Computed values

Task: estimate the r²SCAN result for Mn2GaCr3Se8 (space group R-3m) (remark: without LO-TO splitting).
Answer: maximum zone-center phonon frequency (no LO-TO splitting) 283 cm^-1